| formula | symmetry | system | theory | remark | result |
|---|---|---|---|---|---|
| (1 1 0) AgAlCd$_2$O$_4$ surface | I$\bar{4}$2m | terminated by O over 2 Cd, from the bulk band edges | DFT-r2SCAN | - | surface IP 5.57 eV |
| AgCuCdSiTe4 | I-4 | (001) surface, ending in half a plane of AgCu over 2 Te, from the bulk band edges | r2SCAN+rVV10 | - | surface IP 4.61 eV |
| (11$\bar{2}$6) MgO$_{12}$P$_3$Ti$_2$ surface | R$\bar{3}$c | terminated by O over O and 4 O, from the bulk band edges | DFT-r2SCAN | - | surface IP 4.69 eV |
| (11$\bar{2}$0) ordered In$_{0.5}$Al$_{0.5}$As surface | P3m1 | 4.1 Å film | DFT (LDA) | - | surface IP 5.60 eV |
| (1 0 0) NiO$_6$Sr$_2$W surface | I4/m | terminated by O over O, from the bulk band edges | DFT-HSE06 | - | surface IP 7.11 eV |
| (0 0 1) MgO$_{12}$V$_3$Y$_4$ surface | P$\bar{1}$ | terminated by 0.5 O (out of 2 O) over Y$_2$O$_2$, 2 O and 2 V, from the bulk band edges | DFT-HSE06 | - | surface IP 4.88 eV |
| Ag2Ga2Te3S | C2 | (11-1) surface, ending in Ag over Te, from the bulk band edges | DFT-HSE06 | - | surface IP 5.56 eV |
| CdSe$_2$Sn | - | sheet | HSE06@PBE | doubtful | IP 5.54 eV |
| SrCa(SO4)2 | P-1 | (1-11) surface | DFT-r2SCAN | - | surface IP 7.56 eV |
| YAl3N4 | Cm | (31-3) surface, ending in N over YAl3N2, from the bulk band edges | DFT-r2SCAN | - | surface IP 4.36 eV |
| (1 0 0) N$_2$Si surface | Pa$\bar{3}$ | - | DFT-r2SCAN | - | surface IP 6.10 eV |
| (10$\bar{1}$1) CHf$_2$N$_4$ surface | P$\bar{3}$m1 | 8.5 Å film | DFT-HSE06 | - | surface IP 6.23 eV |